Calculated properties

Q: What does DFT-PBEsol give for Ga3PBi2 [I-4m2] (remark: doubtful)?
A: The density of states within about 0.2 eV of the Fermi level is 0.093 states/eV per atom.